Computed values

When La2Ni2Al3 (space group C2/m) is calculated with r2SCAN, the second-order elastic constant C46 is -0.7 GPa.

We ran r2SCAN+rVV10 on Li₂TlPSe₄ (space group I-42m, No. 121) and found that its second-order elastic constant C11 is 55.5 GPa, its second-order elastic constant C12 is 30.2 GPa, its second-order elastic constant C13 is 19.1 GPa, its second-order elastic constant C33 is 34.9 GPa, its second-order elastic constant C44 is 11.8 GPa and its second-order elastic constant C66 is 22.2 GPa.